DFT results

MgS (space group P63mc) by HISS -> calculated minimum direct band gap 5.091 eV
AsN3Th3 (space group R-3) by HSE06 hybrid DFT -> calculated minimum direct energy gap 1.09 eV